| formula | symmetry | case | functional | result |
|---|---|---|---|---|
| MgZnSe₂ | R3̄m, No. 166 | - | GGA-PBEsol | lowest optical phonon at the zone centre (negative if imaginary) 56.34 cm⁻¹ |
| In2SbAs | P-4m2 | - | GGA-PBE | lowest optical phonon at the zone centre (negative if imaginary) 43.59 cm⁻¹ |
| defect chalcopyrite cadmium aluminum sulfide | - | - | GGA-PBEsol | lowest optical phonon at the zone centre (negative if imaginary) 86.79 cm⁻¹; mean lattice thermal conductivity at 300 K 6.654 W/(m K); lattice thermal conductivity across the c axis at 300 K 6.709 W/(m K); lattice thermal conductivity along the c axis at 300 K 6.544 W/(m K); mean lattice thermal conductivity at 300 K with a single isotope of each element 6.782 W/(m K) |
| L11 PtCu | R3̄m, No. 166 | under uniaxial strain of +4.5% in the [0001] direction, other dimensions fixed | GGA-PBEsol | lowest optical phonon at the zone centre (negative if imaginary) 94.67 cm⁻¹; resistivity from phonons at 300 K (in the basal plane) 3.414 μΩ cm; resistivity from phonons at 300 K (along c) 5.130 μΩ cm; electron-phonon coupling constant λ 0.169; electrons' mean free path at 300 K 22.92 nm |